First-principles data

With r2SCAN+rVV10, we obtain for I4/mcm Mo5Si3(100) on Pm-3m Sc3InN(100) a W_sep of 3.29 J/m^2, a d_min (film–substrate) of 2.16 Å and a Φ(Mo5Si3) − Φ(Sc3InN) of 0.96 eV. Calculations on Cu(001) on Al-ended V2AlC(0001) (211 MAX structure) with r2SCAN+rVV10 yield a W_sep of 3.70 J/m^2, a work of adhesion (lesser of the work of separation and twice the metal surface energy) of 3.70 J/m^2, a Young–Dupré contact angle of 34 degrees and a metal–substrate distance of 1.98 Å. Calculations on a rhombohedral Ti5Al2C3(0001)/bcc W(100) stack, lattice match 4 with r2SCAN+rVV10 yield a W_sep of 4.72 J/m^2, a d_min (film–substrate) of 2.51 Å and a Φ(Ti5Al2C3) − Φ(W) of 0.124 eV. With r2SCAN+rVV10, we obtain for a cubic KCl(110)/fluorite CaF2(110) stack a W_sep of 0.372 J/m^2, a d_min (film–substrate) of 2.57 Å and an interface dipole potential of 0.579 eV.